formula & functional & remark & mean coordination & mean bond length [Å] & formation energy [eV/atom] \\
\hline
Se$_{0.68}$Sb$_{0.32}$ glass & r2SCAN+rVV10 & a learned potential made the glass & 2.46 & 2.606 & -0.122 \\